At the r2SCAN shifted to the HSE06 gap level, Cm2Sn2O7 in Fd-3m shows a threshold energy for direct absorption of 10 per micrometer of 5.41 eV, a direct absorption coefficient at 589 nm of 0.00 per μm and a limiting efficiency of a 0.5-micrometre-thick solar cell based on the direct absorption spectrum of 0.0 %.
According to r2SCAN+U shifted to the HSE06 gap, Tl2MgMnF6 in Fm-3m has a threshold energy for direct absorption of 10 per micrometer of 5.79 eV, a direct absorption coefficient at 589 nm of 0.00 per μm and a limiting efficiency of a 0.5-micrometre-thick solar cell based on the direct absorption spectrum of 0.0 %.
At the r2SCAN+rVV10 shifted to the HSE06 gap level, K2LiScBr6 in Fm-3m shows a threshold energy for direct absorption of 10 per micrometer of 4.76 eV, a direct absorption coefficient at 589 nm of 0.00 per μm and a limiting efficiency of a 0.5-micrometre-thick solar cell based on the direct absorption spectrum of 0.0 %.
According to r2SCAN shifted to the HSE06 gap, K3P6N11 in P4132 has a threshold energy for direct absorption of 10 per micrometer of 6.71 eV, a direct absorption coefficient at 589 nm of 0.00 per μm and a limiting efficiency of a 0.5-micrometre-thick solar cell based on the direct absorption spectrum of 0.0 %.
At the r2SCAN+U+rVV10 shifted to the HSE06 gap level, Cs2AgCrCl6 double perovskite in Fm-3m shows a threshold energy for direct absorption of 10 per micrometer of 3.37 eV, a direct absorption coefficient at 589 nm of 0.00 per μm and a limiting efficiency of a 0.5-micrometre-thick solar cell based on the direct absorption spectrum of 1.8 %.
According to r2SCAN+rVV10 shifted to the HSE06 gap, HfTeS4 in P2/m has a threshold energy for direct absorption of 10 per micrometer of 2.05 eV and a limiting efficiency of a 0.5-micrometre-thick solar cell based on the direct absorption spectrum of 26.2 %.
At the r2SCAN+U shifted to the HSE06 gap level, Fr2NaFeF6 in Fm-3m shows a threshold energy for direct absorption of 10 per micrometer of 5.91 eV, a direct absorption coefficient at 589 nm of 0.00 per μm and a limiting efficiency of a 0.5-micrometre-thick solar cell based on the direct absorption spectrum of 0.0 %.
At the r2SCAN+U shifted to the HSE06 gap level, Ba4ScU3O12 in C2/m shows a threshold energy for direct absorption of 10 per micrometer of 5.22 eV.
At the r2SCAN+rVV10 shifted to the HSE06 gap level, C10H16Cl5Cu3N4Se2 in C2/c shows a threshold energy for direct absorption of 10 per micrometer of 1.71 eV and a limiting efficiency of a 0.5-micrometre-thick solar cell based on the direct absorption spectrum of 27.2 %.
According to r2SCAN+rVV10 shifted to the HSE06 gap, Fr6BaCl8 in Fm-3m has a threshold energy for direct absorption of 10 per micrometer of 6.77 eV, a direct absorption coefficient at 589 nm of 0.00 per μm and a limiting efficiency of a 0.5-micrometre-thick solar cell based on the direct absorption spectrum of 0.0 %.
According to r2SCAN shifted to the HSE06 gap, Cs2KRhF6 in Fm-3m has a threshold energy for direct absorption of 10 per micrometer of 8.00 eV, a direct absorption coefficient at 589 nm of 0.00 per μm and a limiting efficiency of a 0.5-micrometre-thick solar cell based on the direct absorption spectrum of 0.0 %.
At the r2SCAN shifted to the HSE06 gap level, Li6MgCl8 Suzuki phase shows a threshold energy for direct absorption of 10 per micrometer of 8.29 eV, a direct absorption coefficient at 589 nm of 0.00 per μm and a limiting efficiency of a 0.5-micrometre-thick solar cell based on the direct absorption spectrum of 0.0 %.